Calculated properties

Calculations on rutile osmium dioxide with DFT-r2SCAN yield a mass per unit volume of 11.59 g/cc, an energy relative to the most stable decomposition products of -33 meV/atom, an E_coh of 5.65 eV atom⁻¹ and a density of states at the Fermi level of 0.35 per eV per atom. Experimentally, OsO2 (P42/mnm) has a density of 11.4 g/cm³ (tetragonal, 298 K) and a cohesive energy of 5.47 eV per atom (heats of formation).